Calculated properties

Stillinger-Weber (force field) gives ordered Cd$_{0.4}$Zn$_{0.6}$Se$_{0.2}$Te$_{0.8}$ (Imm2) a volume of the conventional unit cell of 586.0 Å³ and a number of atoms in the cell of 20.
r2SCAN predicts that AlInZrSc (P4mm) has a volume of the conventional unit cell of 82.60 Å³ and a number of formula units Z of 1.
r2SCAN predicts that Nb$_2$Ba$_7$O$_{12}$ (R32) has a volume of the conventional unit cell (hexagonal axes) of 1141 Å³ and a number of atoms in the cell of 63.
rev-vdW-DF2 gives MoSn$_3$S$_2$Se$_6$ (P3m1) a volume of the conventional unit cell (Z = 1) of 278.2 Å³.
r2SCAN predicts that Rb$_2$Rh(NO$_3$)$_5$·H$_2$O (P-1) has a volume of the conventional unit cell (Z = 2) of 691.6 Å³.
r2SCAN predicts that NiSrN (Cmcm) has a volume of the conventional unit cell of 221.0 Å³ and a number of atoms in the cell of 12.
r2SCAN+U+rVV10 gives RbFeCl₃ (Cmmm) a volume of the conventional unit cell of 242.1 Å³, a number of atoms in the cell of 10 and a volume per atom of 24.21 Å³.
PET-OMat-S (machine-learned potential) predicts that Ge$_3$As$_4$ (P6$_3$/m) has a volume of the conventional unit cell (14 atoms) of 386.0 Å³ and a volume per atom of 27.57 Å³.
rev-vdW-DF2 gives ordered Hg$_{0.5}$Zn$_{0.5}$S$_{0.875}$Se$_{0.125}$ (P3m1) a volume of the conventional unit cell (16 atoms) of 374.0 Å³.
r2SCAN gives VCa$_2$O$_4$Br (Pbcm) a volume of the conventional unit cell of 503.4 Å³ and a number of atoms in the cell of 32.
r2SCAN+rVV10 gives In$_2$CdCo$_6$Sc$_3$ (C2/m) a volume of the conventional unit cell of 345.3 Å³ and a number of formula units Z of 2.
r2SCAN predicts that Pd$_2$InAu (Pmm2) has a volume of the conventional unit cell of 67.78 Å³ and a number of atoms in the cell of 4.
PBEsol gives HfScLa$_2$ (Pmm2) a volume of the conventional unit cell (Z = 1) of 110.2 Å³.
r2SCAN gives Sn$_3$Cu$_2$Au (P-3m1) a volume of the conventional unit cell of 239.7 Å³, a number of atoms in the cell of 12 and a volume per atom of 19.98 Å³.
r2SCAN gives CuGeAsTe (P2$_1$/c) a volume of the conventional unit cell (Z = 4) of 404.6 Å³ and a volume per atom of 25.29 Å³.
HSE06 predicts that CuAsTe$_3$ (Cmc2$_1$) has a volume of the conventional unit cell (Z = 4) of 563.4 Å³ and a volume per atom of 28.17 Å³.
r2SCAN+rVV10 predicts that Sc2Se3 (R-3m) has a volume of the conventional unit cell (hexagonal axes) of 362.1 Å³ and a number of formula units Z of 3.
r2SCAN gives Mg3TiH8 (Pm-3m) a volume of the conventional unit cell (12 atoms) of 99.60 Å³ and a volume per atom of 8.300 Å³.
PBE gives Mn$_3$Gd$_3$Cl (P-6m2) a volume of the conventional unit cell of 336.1 Å³ and a number of atoms in the cell of 14.
PBEsol predicts that PtGeTe (Pca2$_1$) has a volume of the conventional unit cell (12 atoms) of 245.1 Å³.
r2SCAN+rVV10 predicts that FeLiSeS (I2$_1$2$_1$2$_1$) has a volume of the conventional unit cell of 335.2 Å³, a number of formula units Z of 4 and a volume per atom of 20.95 Å³.
LDA predicts that LiHIBr (Cm) has a volume of the conventional unit cell (8 atoms) of 182.9 Å³.
TPSS gives PdSn (R-3m) a volume of the conventional unit cell (hexagonal axes, Z = 3) of 112.8 Å³.
PBE gives cubic lanthanum cobalt manganite a volume of the conventional unit cell (Z = 4) of 456.0 Å³ and a volume per atom of 11.40 Å³.
r2SCAN gives BiIn$_3$Au$_2$Pd$_{10}$ (Pmmm) a volume of the conventional unit cell of 266.9 Å³ and a number of atoms in the cell of 16.
r2SCAN predicts that PaCa$_2$Rb$_3$O$_6$ (C2/m) has a volume of the conventional unit cell of 418.8 Å³ and a number of atoms in the cell of 24.
r2SCAN+rVV10 gives Y(OH)S·H2O (Pmm2) a volume of the conventional unit cell (7 atoms) of 76.16 Å³.
PBEsol gives GeZrO4 (P4/mmm) a volume of the conventional unit cell of 60.65 Å³ and a number of formula units Z of 1.
PBEsol predicts that WLiO$_2$ (R-3m) has a volume of the conventional unit cell (hexagonal axes, Z = 3) of 106.9 Å³.
r2SCAN+rVV10 predicts that ThB$_2$C (R-3m) has a volume of the conventional unit cell (hexagonal axes) of 443.9 Å³ and a number of formula units Z of 9.
r2SCAN gives Lu2Ni14As3 (R3m) a volume of the conventional unit cell (hexagonal axes, Z = 3) of 705.7 Å³.
PBEsol gives In$_5$Rh$_2$Ba (Immm) a volume of the conventional unit cell (16 atoms) of 374.6 Å³.